First-principles data

With r²SCAN, we obtain for InPtPdLa in P-3m1, No. 164 (remark: metallic, and in good metals electrons carry most of the heat) a bulk over shear modulus of 2.86, a longitudinal sound speed of 3.66 km/s, a transverse sound speed of 1.78 km/s, a mean sound speed of 2.01 km/s, a Debye temperature of 213 K and a minimum lattice thermal conductivity of 0.51 W/(m K). With r²SCAN, we obtain for Ag<sub>3</sub>BaSi<sub>2</sub> in C2/m, No. 12 a permittivity at 633 nm (ε1) of -2.6 and a permittivity at 633 nm (ε2) of 11. With WC, we obtain for ScRhGa5 in P4/mmm a calculated band gap of 0.00 eV. With r²SCAN, we obtain for CdNa<sub>2</sub>GeSe<sub>4</sub> in I-42m, No. 121 a lowest optical phonon at the zone centre (negative if imaginary) of 51.58 cm⁻¹, a mean electronic relative permittivity of 5.873 and a long-wavelength refractive index (mean over directions) of 2.424. Calculations on In2TaNbO8 in P2 (+1.5% biaxial strain in the (010) plane) with r²SCAN+D3(BJ) yield a lowest optical phonon at the zone centre (negative if imaginary) of 112.9 cm⁻¹, a mean electronic relative permittivity of 4.695 and a long-wavelength refractive index (mean over directions) of 2.167. Calculations on C8H24AsGaSi2 in P-1 with r²SCAN+rVV10 yield a mean Bader charge (Ga) of 1.12 e, a mean Bader charge (Si) of 2.71 e, a mean Bader charge (C) of -0.70 e, a mean Bader charge (As) of -1.37 e and a mean Bader charge (H) of 0.02 e. With r²SCAN+rVV10, we obtain for BiCa<sub>2</sub>Ba<sub>2</sub>PO in I4mm, No. 107 a bulk modulus of 47 GPa. Calculations on CuNiCoO4 in C2/m with r²SCAN+U yield a mean Bader charge (Cu) of 1.17 e, a mean Bader charge (Ni) of 1.44 e, a mean Bader charge (Co) of 1.52 e and a mean Bader charge (O) of -1.03 e. Calculations on the (110) face of InLi<sub>2</sub> in Cmcm, No. 63 (Li-terminated, with Li and In beneath) with r²SCAN yield an outer atoms move out from slab middle (Li) of -0.22 Å. With r²SCAN+rVV10, we obtain for Sn<sub>4</sub>AsTeSe<sub>2</sub> in P2/m, No. 10 an absorption of a small sphere in water (400 to 700 nm) of 8.3 μm²/μm³ and an absorption of a small sphere in water (700 to 1350 nm) of 1.5 μm²/μm³. With PBEsol, we obtain for 2H-TaLiS<sub>2</sub> a volume of 15.3 Å³/atom. Calculations on Rh5PdIn6 in Cmmm with r²SCAN (remark: elastically unstable) yield an elastic constant (C44) of 78.5 GPa, an elastic constant (C55) of 79.3 GPa and an elastic constant (C66) of -28.6 GPa. With HSE06, we obtain for FeP<sub>2</sub>O<sub>7</sub> in Cc, No. 9 a sizes of the largest moments within atomic spheres (Fe) of 3.98 μB and a sizes of the largest moments within atomic spheres (O) of 0.53 μB. Calculations on Ba5Sr2Zn in Pbam with r²SCAN yield a density of 3.48 g/cm³. Calculations on B2 MnPd in Pm-3m (+2.4% biaxial strain in the (001) plane, other dimensions held) with OFR2 (remark: not the ground state) yield a density of states within about 0.2 eV of the Fermi level of 0.508 states/eV per atom, a mean Fermi velocity of 5.456 10⁵ m/s, a spin polarisation near the Fermi level of -44.88 %, a largest spin moment on one atom of 4.051 μB and a mean in-plane stress, positive in tension of 5.176 GPa. As measured, unstrained MnPd (P4/mmm) has an ordered moment of 4.4 μB (for Mn, neutron diffraction). With r²SCAN+U shifted to the HSE06 gap, we obtain for PaMnRa<sub>2</sub>O<sub>6</sub> in I4/mmm, No. 139 a refractive index at 589 nm (across c) of 2.18 and a refractive index at 589 nm (along c) of 2.06.